formula; symmetry; theory; remark; result
Cu2IrO6; Pnnm; r²SCAN; -; "distance to the convex hull 118 meV atom⁻¹; cohesive energy 4.12 eV/atom; density of states at the Fermi level 0.51 per eV per atom; γ_band 10.89 mJ/(mol K²); density 7.35 g/cm³; formation energy with SOC -0.575 eV/atom"
VWAl; Cmcm; PBEsol+DMFT; -; Sommerfeld constant 3.180 mJ/(mol K²)
Ba2AuIn; P21/m; r²SCAN; -; "distance to the convex hull 61 meV atom⁻¹; cohesive energy 3.10 eV/atom; density of states at the Fermi level 0.34 per eV per atom; γ_band 3.20 mJ/(mol K²); density 6.48 g/cm³; formation energy with SOC -0.626 eV/atom"
amorphous Ge43Si17Se40; -; r2SCAN+rVV10; a learned potential made the glass; "vibrational entropy at 300 K 4.23 k_B per atom; zero-point energy 34.1 meV atom⁻¹"